With r²SCAN, we obtain for Ti(SeO3)2 (P21/c) a phonon cutoff frequency of 922 cm-1, an average phonon frequency ⟨ω⟩ of 372 cm-1, a Debye temperature from the mean phonon frequency of 714 K, a widest phononic band gap of 68 cm-1, a zero-point vibrational energy of 69.2 meV per atom and a specific heat capacity at constant volume cV (T = 298 K) of 0.556 J g⁻¹ K⁻¹. Calculations on tetragonal FeRuO4 (I41md) with r2SCAN+U yield a phonon cutoff frequency of 749 cm-1, an average phonon frequency ⟨ω⟩ of 381 cm-1, a Debye temperature from the mean phonon frequency of 731 K, a zero-point vibrational energy of 70.8 meV per atom and a specific heat capacity at constant volume cV (T = 298 K) of 0.505 J g⁻¹ K⁻¹. With r2SCAN+rVV10, we obtain for triclinic GaAsSeS3 (P1) a phonon cutoff frequency of 416 cm-1, a highest Γ-point LO phonon wavenumber of 415 cm-1, an average phonon frequency ⟨ω⟩ of 210 cm-1, a Debye temperature from the mean phonon frequency of 403 K, a widest phononic band gap of 38 cm-1 and a zero-point vibrational energy of 39.1 meV per atom. With r2SCAN+rVV10, we obtain for Nb3Br8 (P-3m1) a phonon cutoff frequency of 308 cm-1, an average phonon frequency ⟨ω⟩ of 156 cm-1, a Debye temperature from the mean phonon frequency of 300 K, a zero-point vibrational energy of 29.0 meV per atom and a specific heat capacity at constant volume cV (T = 298 K) of 0.283 J g⁻¹ K⁻¹. With r²SCAN, we obtain for orthorhombic barium gallate (BaGa2O4) (Ama2) a phonon cutoff frequency of 819 cm-1, a highest Γ-point LO phonon wavenumber of 812 cm-1, an average phonon frequency ⟨ω⟩ of 332 cm-1, a Debye temperature from the mean phonon frequency of 636 K, a widest phononic band gap of 100 cm-1 and a zero-point vibrational energy of 61.7 meV per atom. Calculations on triclinic BaAu2SnSe3S (P1) with r2SCAN+rVV10 yield a phonon cutoff frequency of 333 cm-1, a highest Γ-point LO phonon wavenumber of 333 cm-1, an average phonon frequency ⟨ω⟩ of 128 cm-1, a Debye temperature from the mean phonon frequency of 245 K, a widest phononic band gap of 63 cm-1 and a zero-point vibrational energy of 23.7 meV per atom.